{"compound": "Y2ZnRhO6", "space_group": "P21/c", "method": "r2SCAN", "unit cell volume (Z = 2) [Å³]": 228.4}
{"compound": "tetragonal Ti₈AgAuAl₆", "space_group": "I4/mmm", "method": "PBEsol", "unit cell volume (32 atoms) [Å³]": 507.0}
{"compound": "cubic ZrAgCu₄", "space_group": "F-43m", "method": "PBEsol", "unit cell volume [Å³]": 327.3, "number of atoms in the cell": 24}
{"compound": "trigonal LiYTe₂", "space_group": "P-3m1", "method": "r2SCAN", "unit cell volume [Å³]": 115.8, "number of formula units Z": 1, "volume per atom [Å³]": 28.96}
{"compound": "orthorhombic TiGe₃O₈", "space_group": "Immm", "method": "PET-OMAD-S (machine-learned potential)", "unit cell volume (24 atoms) [Å³]": 231.9, "volume per atom [Å³]": 9.664}
{"compound": "rhombohedral Hf₃Zr₃PtPd", "space_group": "R3", "method": "r2SCAN+rVV10", "unit cell volume (hexagonal axes, Z = 3) [Å³]": 473.8}
{"compound": "tetragonal TaW₆Ti", "space_group": "P4/mmm", "method": "HSE06", "unit cell volume (8 atoms) [Å³]": 127.5}
{"compound": "rocksalt cadmium monoxide", "method": "PBE", "unit cell volume [Å³]": 109.3, "number of formula units Z": 4}
{"compound": "orthorhombic ordered Sr₀.₅Ca₀.₅PdO₃", "space_group": "Amm2", "method": "PBEsol", "unit cell volume (20 atoms) [Å³]": 232.9}
{"compound": "CuH4TeO6", "space_group": "C2", "method": "PBE", "unit cell volume (Z = 2) [Å³]": 273.8}
{"compound": "NaCl-type yttrium monoselenide", "method": "r2SCAN", "unit cell volume (Z = 4) [Å³]": 191.0, "volume per atom [Å³]": 23.88}
{"compound": "orthorhombic ordered Ga₀.₇₅Al₀.₂₅As", "space_group": "Fmm2", "method": "PBEsol", "unit cell volume (32 atoms) [Å³]": 726.7}